[MS1] SrBr2 (R-3m, #166): hole effective mass m_h* harmonically averaged over directions = 1.017 m0
[r²SCAN+D4+SOC] Mg4Ga2AsPN8 (Pm, #6) (remark: doubtful): hole effective mass m_h* harmonically averaged over directions = 1.717 m0
[LDA] Cs2SbOCl5 (I4mm, #107) (remark: doubtful): hole effective mass m_h* harmonically averaged over directions = 7.234 m0
[PBEsol] BaMg2SbBi (P3m1, #156): hole effective mass m_h* harmonically averaged over directions = 0.181 m0, Hill-averaged shear modulus G_H = 24.20 GPa, modulus of elasticity (Hill average) = 59.75 GPa, elastic stiffness constant C11 = 70.81 GPa, elastic stiffness constant C12 = 22.05 GPa
[OFR2] MgIn2Se2Te2 (C2), -2.4% biaxial strain in the (001) plane: hole effective mass m_h* harmonically averaged over directions = 0.287 m0
[r²SCAN+D3(BJ)-ATM] CaAuO2 (C2/m): hole effective mass m_h* harmonically averaged over directions = 0.624 m0
[MS1] Sr2CdO2ClBr (I4mm, #107): hole effective mass m_h* harmonically averaged over directions = 0.611 m0
[r2SCAN] Cu3Y2AlO6 (C2/m, #12): hole effective mass m_h* harmonically averaged over directions = 2.543 m0
[TASK] Ga3AlBAs5 (Imm2, #44): hole effective mass m_h* harmonically averaged over directions = 0.192 m0
[r2SCAN] Na2LiNb3O6 (Cm, #8): hole effective mass m_h* harmonically averaged over directions = 0.725 m0, highest zone-center phonon frequency of the computed cell = 637.5 cm⁻¹, LiNbO2–NaNbO2 mixing energy (R3m endmembers as reference) = 18.40 meV atom⁻¹
[r2SCAN] MgPbS2 (Pmc21, #26): hole effective mass m_h* harmonically averaged over directions = 0.907 m0
[PBEsol] B2S3 (P3121): hole effective mass m_h* harmonically averaged over directions = 2.171 m0, Hill-averaged shear modulus G_H = 23.59 GPa, modulus of elasticity (Hill average) = 55.91 GPa, elastic stiffness constant C11 = 69.64 GPa, elastic stiffness constant C12 = 20.23 GPa
[PBEsol] Zn4HfSn3O12 (P-1, #2) (remark: doubtful: two programs disagree under PBEsol): hole effective mass m_h* harmonically averaged over directions = 1.966 m0
[HSE06] Ag2ZrF6 (P-31m, #162) (remark: doubtful): hole effective mass m_h* harmonically averaged over directions = 8.188 m0
[MVS] Pb2CdS3 (I4/mmm, #139): hole effective mass m_h* harmonically averaged over directions = 0.299 m0
[r²SCAN+rVV10] YSi2TaO8 (I-4, #82): hole effective mass m_h* harmonically averaged over directions = 1.564 m0
[LDA+U] Sr2MnZnO2SeS (P3m1, #156), 1 + 1 superlattice: hole effective mass m_h* harmonically averaged over directions = 0.573 m0, max. atomic spin moment m_s = 4.371 μ_B
[r²SCAN+D3(BJ)-ATM] CsVOBr4 (C2, #5) (remark: doubtful): hole effective mass m_h* harmonically averaged over directions = 2.991 m0
[HISS] Cd2HgS2Te (Imm2, #44) (remark: doubtful): hole effective mass m_h* harmonically averaged over directions = 0.280 m0
[PBEsol] Cs2LiAgTiTe4 (P2, #3): hole effective mass m_h* harmonically averaged over directions = 1.209 m0, Cs2Li2TiTe4–Cs2Ag2TiTe4 mixing energy (C222 endmembers as reference) = 0.965 meV atom⁻¹
[r2SCAN] MgSiSe3 (C2/c, #15): hole effective mass m_h* harmonically averaged over directions = 1.029 m0
[LDA] LiSrSb (P63/mmc, #194): hole effective mass m_h* harmonically averaged over directions = 0.172 m0
[PBEsol] Cs2NaRhF6 (Fm-3m, #225) (remark: doubtful): hole effective mass m_h* harmonically averaged over directions = 9.307 m0
[r²SCAN+D3(BJ)] C10H8Br2Cl2P2Pt (P-1) (remark: doubtful): hole effective mass m_h* harmonically averaged over directions = 5.500 m0
[r2SCAN] LaInS2 (R-3m, #166): hole effective mass m_h* harmonically averaged over directions = 0.392 m0, Hill-averaged shear modulus G_H = 19.90 GPa, modulus of elasticity (Hill average) = 51.53 GPa, elastic stiffness constant C11 = 74.94 GPa, elastic stiffness constant C12 = 26.13 GPa
[HSE06] KRbCdSiS4 (I222, #23) (remark: doubtful): hole effective mass m_h* harmonically averaged over directions = 1.817 m0
[LDA] CdZn2Se2S (Cc, #9): hole effective mass m_h* harmonically averaged over directions = 0.223 m0
[r2SCAN] KSn2Se2S2 (P1, #1): hole effective mass m_h* harmonically averaged over directions = 2.225 m0, KSn2Se4–KSn2S4 mixing energy (Cm endmembers as reference) = 3.539 meV atom⁻¹
[TM] Sr4ZnCdPb4O2S12 (P-4, #81) (remark: doubtful): hole effective mass m_h* harmonically averaged over directions = 0.483 m0
[r²SCAN+D3(BJ)] Sc2S2BrI (Pmm2): hole effective mass m_h* harmonically averaged over directions = 0.481 m0
[PBEsol] Li10Zn4O9 (P42/nmc), +1.5% biaxial strain in the (001) plane: hole effective mass m_h* harmonically averaged over directions = 1.665 m0, E_strained − E_unstrained = 2.433 meV atom⁻¹, average in-plane stress (σ_xx + σ_yy)/2 (tensile > 0) = 2.724 GPa
[r2SCAN] In3SiCN3 (Pm): hole effective mass m_h* harmonically averaged over directions = 0.355 m0